Simulation summary

HSE06 gives ordered Hg0.5Cd0.5Te in Pnma, #62 a computed smallest direct band-gap energy Eg,dir of 1.18 eV, a computed E_gap with SO coupling of 1.03 eV and a computed Eg^dir (with SOC) of 1.03 eV.
HSE06 gives MnMo3Sb4O4F36 in P1 a computed smallest direct band-gap energy Eg,dir of 2.96 eV.